First-principles data

[DFT-r2SCAN] Bi2Sn3In7 (P2/m): real part of the dielectric constant at a wavelength of 633 nm = -34, imaginary permittivity ε″ at 633 nm = 22
[r2SCAN+rVV10] Pb2Na2CsBr7 (I4/mmm): cesium electric field gradient (Vzz) = -1.01 ×10²¹ V/m², asymmetry parameter of the electric field gradient at Cs = 0.00, magnitude of the Cs quadrupole coupling constant = 0.084 MHz, highest-frequency Cs NQR line = 0.018 MHz, sodium electric field gradient (Vzz) = 0.027 ×10²¹ V/m², asymmetry parameter of the electric field gradient at Na = 0.00
[DFT-r2SCAN] Ga2Mg2PN (Imma): crystallographic density Dx = 3.923 g/cm³, average nearest-neighbour interatomic distance = 2.135 Å, lattice constant a = 4.826 Å, lattice parameter b = 5.037 Å, lattice constant c = 16.23 Å, average distance between each N atom and its closest neighbour = 1.846 Å
[r2SCAN+rVV10] Cs3PCl7 (P4/mbm): energy above the hull (EAH) = 34 meV atom⁻¹, atomisation energy per atom = 3.01 eV atom⁻¹, crystallographic density Dx = 3.31 g/cm³
[DFT-r2SCAN] Ru6CuP4 (P-6m2): CIE L* = 78, a* (CIELAB colour) = 1, CIELAB yellow-blue coordinate b* = 5, CIELAB chroma = 5
[DFT-r2SCAN] PdCa2Si2 (P4/mbm): product of resistivity and electron mean free path along the least favourable axis = 71.8 ×10⁻¹⁶ Ω m²
[PBEsol, with the gap widened to HSE06's] spinel magnesium thioindate: ion-clamped dielectric constant (Eg increased to the HSE06 value) = 5.6, total (electronic + ionic) dielectric constant with the gap shifted to that of HSE06 = 11.8
[DFT-HSE06] YNi4Au3O12 (Im-3): maximum magnitude of the atomic-sphere moment μ(Ni) = 1.22 μB
[r2SCAN+rVV10] SnAu2O4 (P1): net spin moment = 0.0 μ_B/atom
[DFT-r2SCAN] Pt8RhNi2 (C2/m): magnetization = 0.39 T, Fermi-level spin polarization = -22 %
[DFT-r2SCAN] KH2PO4 (monobasic potassium phosphate) (Fdd2), for T = 300 K: third-order force as a percentage of the second-order force for classical thermal displacements = 16, coherence contribution to lattice thermal conductivity in percent = 24
[r2SCAN with HSE06 band edges] La(CN2)Cl (P21/m), interstitial Cl, in equilibrium with the phases into which the crystal would decompose (remark: further charges may be stable): defect formation energy of the +1 charge state for EF at the valence band edge = 4.38 eV, defect formation energy of the -1 charge state for EF at the valence band edge = 7.20 eV